DFT results

Q: What does vdW-DF2 give for NiO in R-3m?
A: The maximum local spin moment is 1.336 μ_B.
In experiments on it, the ordered moment is 2 μB (rhombohedral, for Ni, neutron diffraction).

Task: estimate the r2SCAN result for tetragonal ZrNb$_2$N$_4$ in P4/mmm.
Answer: calculated electronic band gap 0.00 eV

Task: estimate the r2SCAN result for orthorhombic RuBeGe in Pnma.
Answer: magnetic moment per atom 0.00 μB per atom

Q: What does PBEsol give for Ni2Os(CN)6 in P-31m, #162?
A: The volumetric mass density is 4.11 g/cc.

Q: What does r2SCAN+D3(BJ) give for AlB2-type NbB2 in P6/mmm?
A: The volume is 9.1 A^3/atom.

Task: estimate the r2SCAN result for rhombohedral Fe$_5$Be$_2$Si$_3$ in R$\bar{3}$m.
Answer: volumetric mass density 6.51 g/cc, formation energy ΔE$_{cp}$ relative to the most competing phases 50 meV atom⁻¹, atomisation energy per atom 4.69 eV/atom and electronic DOS g(E$_F$) 0.48 per eV per atom

Q: What does WC give for rock salt BP?
A: The D(E) averaged from about 0.2 eV below to about 0.2 eV above E$_F$ is 0.382 states/eV per atom and the avg. Fermi velocity v$_F$ is 11.00 10⁵ m/s.

Q: What does PET-OMat-S (machine-learned potential) give for hexagonal NiCuAl$_6$ in P$\bar{6}$m2?
A: The frequency of the lowest Γ-point optical mode (negative values denote imaginary frequencies) is -105.4 1/cm.